First-principles data

compound  symmetry  case  method  remark  CBM effective mass [m_0]
Rb₂Na₂HgAs₂  #166  -  mBEEF  -  0.29
Fe2TiO4  C2/c  -  r2SCAN+U  -  2.40
C₂HCl₅  #14  -  r2SCAN+rVV10  -  2.80
Mg₂Am₃Sb₃O₁₄  #166  -  r2SCAN meta-GGA  -  6.00
Mg₂PuOsO₈  #65  -  r2SCAN meta-GGA  -  2.80
MgCdGe₂P₄  #82  -  DFT (PBEsol)  doubtful  0.17
CoAlTeO₆  #15  -  r2SCAN+U  -  9.40
CsCdIrCl₆  #149  -  HLE17  doubtful  4.32
BAsH₅Br  #36  -  rev-vdW-DF2  doubtful: two programs disagree under rev-vdW-DF2  0.84
C₂₈H₂₀Cl₆FeN₄  #2  -  r2SCAN+rVV10  -  3.30
Cs2LiCoO4  Fddd  -  r2SCAN+U  -  19.00
Na₃AlBi₂  #72  -  r2SCAN+rVV10  -  0.53
RbK3O2  P-4m2  -  r2SCAN meta-GGA  -  0.41
C₁₀H₁₀N₄O₂S₂  #2  -  r2SCAN+rVV10  -  6.50
KLiHg2Br6  R-3  -  r2SCAN+rVV10  -  0.53
Sr3CuRhO6  C2/c  -  r2SCAN meta-GGA  -  7.20
MgIn2SnO6  R3  -  r2SCAN meta-GGA  -  0.25
Ba2Y(CO3)2F3  Pbcn  -  r2SCAN meta-GGA  -  4.00
Sn₃MgO₄  #38  -  HSE06 hybrid DFT  -  0.31
LaRhH6  R-3m  -  DFT (PBEsol)  -  0.53
Li₆H₄O  #63  -  r2SCAN meta-GGA  -  0.75
TlPaSe3  R-3  -  r2SCAN+rVV10  -  22.00
Ca₂Zr₃O₈  #12  -  r2SCAN meta-GGA  -  1.10
Na₂CeNpN₄  #10  -  r2SCAN meta-GGA  -  3.50
PdO₂F₂  #2  +2.4% biaxial (100) strain at constant perpendicular cell length  rev-vdW-DF2  -  2.20
C₂H₈BiGeNS₄  #4  -  r2SCAN+rVV10  -  1.30
Tl₂VI₂Br₄  #71  -  r2SCAN+U+rVV10  -  8.90
Sr2MgSbAs  Cmc21  -  DFT (PBEsol)  -  0.30
C₈H₁₂P₄  #2  at 1.5 GPa  rVV10  doubtful  1.45
C₂I₄O₂Pt₂  #15  +1.6% biaxial strain parallel to (010)  HSE06+D3(BJ)  doubtful  1.67
BaPr₂Ti₃O₁₀  #63  -  r2SCAN meta-GGA  -  0.70
NaRaRhF₆  #149  -  r2SCAN meta-GGA  -  9.70